DFT results

- SbPoBr (space group #156): r2SCAN+rVV10 shifted to the HSE06 gap n∞ 3.74, ion-clamped dielectric constant 14.0, index of refraction at 589 nm 4.79, zero-frequency electronic birefringence Δn(0) 0.273, refractive-index anisotropy at 589 nm 0.883, photon energy hν at the 1 per micron onset of direct absorption 1.12 eV